Calculated properties

B2 HgNd by r2SCAN => nearest neighbours (Nd–Hg) 3.30 Å
orthorhombic Pd2B(010) slab (Pnnm), 5.1-Å-thick slab by SG4 (remark: doubtful) => density of states within about 0.2 eV of the Fermi level 0.503 states/eV per atom
triclinic C16H19ClFN (P-1) by HSE06 => calculated least direct gap 5.10 eV, calculated band gap with spin-orbit coupling 5.10 eV
tetragonal Bi4Sc5Te (I4/m) by the bands' velocities (r²SCAN, with PBEsol's spin-orbit correction) => plasma energy in r2SCAN, with any correction for spin-orbit coupling 2.94 eV
monoclinic InKRb2Cl4 (P2/m) by r²SCAN+rVV10 => formation energy -1.94 eV/atom
monoclinic Al2V3 (C2/c) by r2SCAN => calculated band gap 0.00 eV
MgZn2-type Re2Zr by PBEsol with spin–orbit coupling => resistivity rise at 300 K 0.36 % per K, resistivity at 77 K 16 μΩ cm, resistivity of 8nm wire along best of three axes at 300 K 100 μΩ cm, current weighted mean free path at 300 K 1.6 nm, Drude lifetime at 300 K 5.0 fs, electronic thermal conductivity by Wiedemann Franz at 300 K 7.9 W/(m K)
orthorhombic Mo5Cu (Cmmm) by r²SCAN+SOC => density of states within about 0.2 eV of the Fermi level 0.958 states/eV per atom
cubic AlMnRu2(331) slab (Fm-3m) by r2SCAN => work function 4.47 eV
Mg4IrAu2 (R-3m) by r2SCAN => permittivity at 633 nm (ε1) -2.4, permittivity at 633 nm (ε2) 21
tetragonal Pd2SrGe2 (I4/mmm) by r2SCAN => field gradient Vzz (Sr) -1.82 ×10²¹ V/m², field gradient's asymmetry (Sr) 0.00, quadrupole coupling size (Sr) 13.4 MHz, highest NQR line (Sr) 2.24 MHz, field gradient Vzz (Ge) 6.40 ×10²¹ V/m², field gradient's asymmetry (Ge) 0.00
In0.625Al0.375As0.375P0.625/Al0.1875In0.8125P interface grown on InP(001) by HSE06 with spin–orbit coupling => electron barrier from the first layer into the second -0.0687 eV, hole barrier from the first layer into the second 0.0995 eV, calculated first layer's gap 1.64 eV, calculated second layer's gap 1.68 eV
cubic perovskite HgCsF3, under biaxial strain of -1.2% in the (111) plane by PBEsol => energy relative to the unstrained cell 1.259 meV/atom, mean in-plane stress, positive in tension -0.703 GPa
tetragonal Be2TeO (P-4m2) by HSE06 => density of states within about 0.4 eV of the Fermi level 0.066 states/eV per atom
triclinic Np3MnNa4N8 (P-1) by r2SCAN => cohesive energy 4.61 eV/atom, density 7.26 g/cm³, formation energy with spin-orbit coupling -0.963 eV/atom
monoclinic Sn2TiZrS8 (P2/m), S-site As (next to 2 Sn and 1 Zr), on 1 of 16 sublattice sites by PET-OMat-S (machine-learned potential) (remark: doubtful: it includes the strain energy of another functional's geometry) => substitution energy 1.78 eV